Simulation summary

compound & symmetry & method & calculated band gap of the nonpolar reference structure [eV] \\
\hline
La2Ti2O7 & Cmc21 & r2SCAN & 2.85 \\